LaNpTe<sub>6</sub> in Amm2, orthorhombic; r2SCAN+rVV10; magnitude of the spin contribution to the neptunium magnetic moment in the presence of SOC: 3.64 μB
Na<sub>2</sub>Np<sub>2</sub>HfS<sub>6</sub> in C2/m, monoclinic; DFT (r2SCAN); magnitude of the spin contribution to the neptunium magnetic moment in the presence of SOC: 3.47 μB; total spin moment M<sub>spin</sub> with spin–orbit coupling (SOC): 7.75 μB per formula unit
SrScSn in P4/nmm; DFT (r2SCAN); magnitude of the spin contribution to the scandium magnetic moment in the presence of SOC: 0.51 μB; total spin moment M<sub>spin</sub> with spin–orbit coupling (SOC): 1.00 μB per formula unit
MnTaNbO<sub>6</sub> in P4<sub>2</sub>nm, tetragonal; r2SCAN+U; magnitude of the spin contribution to the manganese magnetic moment in the presence of SOC: 4.18 μB
Hf<sub>2</sub>MnNi<sub>9</sub> in P4/mmm, tetragonal; DFT (r2SCAN); magnitude of the spin contribution to the manganese magnetic moment in the presence of SOC: 3.71 μB; total spin moment M<sub>spin</sub> with spin–orbit coupling (SOC): 5.69 μB per formula unit
RbAmCl6 in C2/m; r2SCAN+rVV10; magnitude of the spin contribution to the americium magnetic moment in the presence of SOC: 4.46 μB
Ni4IrSn in C2/m; DFT (r2SCAN); magnitude of the spin contribution to the nickel magnetic moment in the presence of SOC: 0.00 μB; magnitude of the spin contribution to the iridium magnetic moment in the presence of SOC: 0.00 μB
Nb<sub>2</sub>Fe<sub>3</sub>Ir in P6<sub>3</sub>/mmc, hexagonal; DFT (r2SCAN); magnitude of the spin contribution to the iron magnetic moment in the presence of SOC: 2.69 μB
LiYI<sub>3</sub> in P2<sub>1</sub>/m, monoclinic; r2SCAN+rVV10; magnitude of the spin contribution to the yttrium magnetic moment in the presence of SOC: 0.43 μB
AgPdSn<sub>2</sub>F<sub>11</sub> in C2/m, monoclinic; DFT (r2SCAN); magnitude of the spin contribution to the palladium magnetic moment in the presence of SOC: 1.44 μB
Hf<sub>2</sub>NbMn<sub>3</sub> in Amm2, orthorhombic; DFT (r2SCAN); magnitude of the spin contribution to the niobium magnetic moment in the presence of SOC: 0.19 μB
Tl<sub>4</sub>CeY<sub>3</sub>Se<sub>8</sub> in R-3m, rhombohedral; r2SCAN+rVV10; magnitude of the spin contribution to the cerium magnetic moment in the presence of SOC: 1.00 μB; total spin moment M<sub>spin</sub> with spin–orbit coupling (SOC): 0.99 μB per formula unit